{"formula": "trigonal Pt4AlTe4Br3", "sg": "P-3m1, no. 164", "xc": "r²SCAN+rVV10", "cell volume (24 atoms) [Å³]": 730.6}
{"formula": "monoclinic K3Er(SO4)3", "sg": "Pc, no. 7", "xc": "r²SCAN", "volume of the unit cell [Å³]": 1129, "number of atoms in the cell": 76}
{"formula": "tetragonal BaAg2GaGe", "sg": "I4mm, no. 107", "xc": "MS0", "unit-cell volume (10 atoms) [Å³]": 228.1, "volume per atom [Å³]": 22.81}
{"formula": "monoclinic Li2GeO3", "sg": "C2/c, no. 15", "xc": "r²SCAN", "volume of the unit cell [Å³]": 401.8, "number of atoms in the cell": 48}
{"formula": "orthorhombic NiSn4", "sg": "Ccce, no. 68", "xc": "r²SCAN", "unit cell volume [Å³]": 455.5, "number of atoms in the cell": 20}
{"formula": "MgGaP", "sg": "P4/nmm", "xc": "r²SCAN+rVV10", "volume of the conventional unit cell (Z = 2) [Å³]": 114.9}
{"formula": "YNbNi10", "sg": "Pmmm", "xc": "r²SCAN", "conventional cell volume (Z = 1) [Å³]": 151.4}
{"formula": "tetragonal Mg2Ir4InGe3", "sg": "P-4m2, no. 115", "xc": "GGA-PBEsol", "conventional cell volume [Å³]": 174.7, "number of formula units Z": 1}